First-principles data

Mn3FeAl4 in I4/mmm by DFT-r2SCAN (remark: the magnetic order is undecided) → magnetic moment 0.00 μB per formula unit
Sr3Fe2W2O12 in R3 by r2SCAN+U → total magnetic moment 0.00 μB per formula unit
CuScSeS in P3m1 by DFT-r2SCAN → total spin moment 0.00 μB/formula unit
CaRh3Si2 in P6/mmm by DFT-r2SCAN → total magnetization per formula unit 0.00 Bohr magnetons
KPt3(CN)7 in C2221 by DFT-r2SCAN → total magnetic moment 0.00 μB/formula unit
Mn5CoSb9 in P4/n by DFT-PBE (remark: another spin order may be lower) → total spin moment 15.43 μB/formula unit
TlLaMo2O8 in I-4 by DFT-HSE06 → magnetic moment 0.00 μB/formula unit
YSiCl5 in C2/m by r2SCAN+D4 → magnetic moment per formula unit 0.00 μB
La3MnIn3Ge2 in P-62m by DFT-r2SCAN → net magnetic moment 0.00 μB per formula unit
CoPtNi2 in R-3m by DFT-r2SCAN (remark: another spin order may be lower) → total magnetic moment 3.63 μB per formula unit
RbHgF3 in P21/m by DFT-r2SCAN → total magnetic moment 0.00 μB per formula unit
K4TaSe4F in P-43m by DFT-r2SCAN → magnetic moment 0.00 μB/formula unit
PtSe in P42/mmc by DFT-r2SCAN → magnetic moment 0.00 μB per formula unit
Mn2Ga2Se5 in P-3m1 by r2SCAN+rVV10 → total magnetic moment 0.00 μB/formula unit
CaMgNi4 in F-43m by DFT-r2SCAN → magnetic moment per formula unit 1.38 μB
LiBiTe2 in Pmn21 by r2SCAN+D4 → net moment per formula unit 0.00 μB
B2 PdMn by SCAN → magnetic moment per formula unit 0.00 μB
Ce4O4Br3Cl in Amm2 by r2SCAN+rVV10 → net magnetic moment 4.00 μB/formula unit
Na5AsS4F2 in Amm2 by DFT-r2SCAN → total spin moment 0.00 μB per formula unit
GdPdTl in P-62m by DFT-PBEsol → total magnetization per formula unit 7.18 Bohr magnetons
Fe3CoPdNi in Amm2 by DFT-PBEsol (remark: another spin order may be lower) → total spin moment 10.50 μB/formula unit
Ca2MnNiO6 in P4/mmm by DFT (LDA) (remark: another spin order may be lower) → total magnetic moment 2.34 μB per formula unit
double perovskite Mn3TeO6 by DFT-r2SCAN → total magnetic moment 0.00 μB per formula unit
Ca2Cu(PO4)2 in C2/m by DFT-r2SCAN → total magnetic moment 0.00 μB per formula unit